Compound & Symmetry & Functional & Result \\
\hline
TaS3 & C2/m & r2SCAN+rVV10 & Fermi-level DOS projected onto Ta 5d orbitals (per eV per Ta atom) 0.25; Fermi-level DOS projected onto S 3p orbitals (per eV per S atom) 0.041 \\
Co2Ag2Ru & I4mm & GGA-PBEsol & volumetric mass density 10.72 g cm⁻³; average nearest-neighbor distance ⟨d$_{NN}$⟩ 2.529 Å; unit-cell edge length a 2.654 Å; lattice constant c 19.10 Å; average distance from the Ru site to its 13 nearest neighbors 2.716 Å \\
Ti4Mo2Al3 & C2/m & r²SCAN & elastic constant C$_{44}$ 90.4 GPa; elastic constant C$_{55}$ 69.0 GPa; elastic constant C$_{66}$ 73.8 GPa; elastic constant C$_{15}$ -20.4 GPa; elastic constant C$_{25}$ 3.3 GPa; elastic constant C$_{35}$ 21.8 GPa \\
C14H15IO4S & P-1 & r2SCAN+rVV10 & Bader partial charge averaged over C sites 0.17 e; Bader partial charge averaged over H sites 0.07 e; Bader partial charge averaged over O sites -1.22 e; Bader partial charge averaged over S sites 1.38 e; Bader partial charge averaged over I sites 0.11 e \\
Sn2IF3 & C2221 & r²SCAN & distance between the nearest tin and fluorine atoms 2.14 Å; distance between the nearest tin and iodine atoms 3.40 Å \\
MgS2 & Pa-3 & GGA-PBEsol & volumetric mass density 2.635 g cm⁻³; average nearest-neighbor distance ⟨d$_{NN}$⟩ 2.250 Å; unit-cell edge length a 6.063 Å; average distance from the S site to its 4 nearest neighbors 2.453 Å \\
BaNiO2 & Pnma & r²SCAN & volumetric mass density 6.07 g cm⁻³; E$_{compound}$ − E$_{competing}$ phases -77 meV/atom; E$_{coh}$ 5.15 eV/atom \\
PaAs(100) on top of Ag(100) & - & r2SCAN+rVV10 & work per unit area to separate the interface into two free surfaces 1.63 J/m2; shortest interfacial contact distance 3.10 Å; Φ(PaAs) − Φ(Ag) -1.03 eV \\